* trigonal GeH6K2 (P-3m1, #164), with the lattice vectors of K2SiH6: DFT (r2SCAN) low-frequency dielectric constant 7.2